Calculated properties

formula & symmetry & method & remark & result \\
\hline
antimonyl chloride (SbOCl) & P2$_1$/c, No. 14 & r2SCAN+rVV10 & - & volume of the unit cell (24 atoms) 536.6 Å³; volume per atom 22.36 Å³ \\
potassium arsenite (KAsO$_2$) & R$\bar{3}$m, No. 166 & rev-vdW-DF2 & - & unit cell volume (hexagonal axes, Z = 3) 172.7 Å³ \\
Hg$_2$SSe & Cm, No. 8 & Stillinger-Weber (force field) & - & unit cell volume 425.2 Å³; number of formula units Z 4 \\
Y$_{14}$Ag$_2$IrO$_{14}$I$_{19}$ & P$\bar{1}$, No. 2 & DFT-r2SCAN & - & cell volume V (Z = 1) 1334 Å³ \\
SnSi$_7$ & P$\bar{4}$m2, No. 115 & GFN1-xTB (tight binding) & - & unit cell volume (8 atoms) 184.3 Å³; volume per atom 23.04 Å³ \\
La$_2$SbO & P4/nmm, No. 129 & r2SCAN+rVV10 & - & volume of the conventional unit cell 205.3 Å³; number of formula units Z 2 \\
LiLu2NbO6 & Pmn21 & DFT-HSE06 & - & volume of the conventional unit cell (Z = 2) 256.4 Å³ \\
K$_2$NaTiOF$_5$ & I4mm, No. 107 & r2SCAN+D3(BJ) & - & cell volume V 281.4 Å³; number of atoms in the cell 20 \\
RbPbPdF$_6$ & Imma, No. 74 & DFT-r2SCAN & - & cell volume 641.9 Å³; number of formula units Z 4 \\
PtFe & Pm$\bar{3}$m, No. 221 & PET-OMat-S (machine-learned potential) & not the ground state & volume of the unit cell (Z = 1) 28.39 Å³; volume per atom 14.20 Å³ \\
BaTaSbO$_6$ & P312, No. 149 & DFT-r2SCAN & - & volume of the unit cell 142.4 Å³; number of formula units Z 1; volume per atom 15.82 Å³ \\
SrCaFe$_2$O$_6$ & R32, No. 155 & r2SCAN+U & - & unit cell volume (hexagonal axes, 30 atoms) 332.7 Å³ \\
CsTl2ZrBr8 & P2/m & r2SCAN+rVV10 & - & unit cell volume (12 atoms) 396.1 Å³ \\
SiGe$_3$ & R3m, No. 160 & DFT-PBE & - & cell volume V (hexagonal axes) 275.8 Å³; number of formula units Z 3 \\
B1 strontia & - & B3PW91 & - & volume of the unit cell 138.2 Å³; number of atoms in the cell 8 \\
Ba$_4$CuNb$_3$O$_{12}$ & Im$\bar{3}$m, No. 229 & DFT-r2SCAN & - & unit-cell volume (Z = 2) 559.6 Å³; volume per atom 13.99 Å³ \\
half-Heusler TiNiSb & - & DFT-r2SCAN & - & volume of the conventional unit cell 207.4 Å³; number of formula units Z 4; volume per atom 17.28 Å³ \\
cubic Laves phase LaIr$_2$ & - & DFT-r2SCAN & - & conventional cell volume 458.0 Å³; number of formula units Z 8 \\
RuCu$_2$Pt$_2$Pd$_4$ & Imm2, No. 44 & PET-OMat-S (machine-learned potential) & - & unit cell volume 261.8 Å³; number of atoms in the cell 18 \\
Cd$_4$SnTe$_5$ & I4/mmm, No. 139 & TM & - & cell volume (20 atoms) 555.2 Å³ \\
InAl3As4 & Amm2 & WC & - & unit-cell volume 386.2 Å³; number of atoms in the cell 16; volume per atom 24.14 Å³ \\
Ac$_3$SbSe$_2$ & P6$_3$/mmc, No. 194 & r2SCAN+rVV10 & - & unit cell volume 405.6 Å³; number of atoms in the cell 12; volume per atom 33.80 Å³ \\
NaCoH$_4$ & Cmcm, No. 63 & DFT-PBE & - & volume of the conventional unit cell 193.9 Å³; number of atoms in the cell 24 \\
TiSi$_3$C$_4$ & R3m, No. 160 & MACE-MPA-0 (machine-learned potential) & - & unit cell volume (hexagonal axes, 24 atoms) 269.3 Å³; volume per atom 11.22 Å³ \\